Calculated properties

When NbVTe3 (P3m1, #156) is calculated with r2SCAN+rVV10, the conventional cell volume is 125.5 Å³ and the number of formula units Z is 1. When KEuSiS4 (P21, #4) is calculated with optB86b-vdW, the conventional cell volume is 345.7 Å³ and the number of atoms in the cell is 14. When Cs2Hg3Sn2 (P-43m, #215) is calculated with DFT (r2SCAN), the conventional cell volume is 590.7 Å³ and the number of formula units Z is 2. We ran GFN1-xTB (tight binding) on CuAu-ordered InGaP2 and found that its conventional cell volume is 96.25 Å³ and its number of formula units Z is 1. When HgGaCl4 (P-1, #2) is calculated with rev-vdW-DF2, the conventional cell volume (12 atoms) is 327.9 Å³ and the volume per atom is 27.32 Å³. When Ni3Ge(BO3)2(CO3)2 (R-3, #148) is calculated with DFT (r2SCAN), the conventional cell volume (hexagonal axes) is 523.8 Å³ and the number of atoms in the cell is 60. We ran GFN1-xTB (tight binding) on Si3C (C2/m) and found that its conventional cell volume is 260.7 Å³ and its number of atoms in the cell is 16. When Mn2TiSi (Fm-3m) is calculated with DFT (r2SCAN), the conventional cell volume is 190.1 Å³ and the number of formula units Z is 4. We ran hybrid DFT (HSE06) on magnesium dioxide (Immm, #71) and found that its conventional cell volume (Z = 2) is 56.86 Å³ and its volume per atom is 9.476 Å³. When Cu4InSn (F-43m, #216) is calculated with PET-MAD-S 1.6 (machine-learned potential), the conventional cell volume is 358.9 Å³, the number of atoms in the cell is 24 and the volume per atom is 14.95 Å³. When CrNi3Pt (C2/m, #12) is calculated with DFT (r2SCAN), the conventional cell volume (Z = 4) is 242.4 Å³ and the volume per atom is 12.12 Å³. We ran WC on RbNaMnH6 (F-43m, #216) and found that its conventional cell volume is 507.6 Å³ and its number of formula units Z is 4. We ran DFT (r2SCAN) on Pd10AgAu5In2Sn2 (C2/m) and found that its conventional cell volume is 1326 Å³ and its number of atoms in the cell is 80. When HgZn3Se4 (R3m, #160) is calculated with PET-OMat-S (machine-learned potential), the conventional cell volume (hexagonal axes, 24 atoms) is 607.5 Å³. We ran SevenNet-0 (machine-learned potential) on ilmenite-type magnesium metastannate (R-3, #148) and found that its conventional cell volume (hexagonal axes, Z = 6) is 352.1 Å³ and its volume per atom is 11.74 Å³. We ran DFT (r2SCAN) on CaAg2TeS4 (Imma) and found that its conventional cell volume is 681.9 Å³ and its number of formula units Z is 4.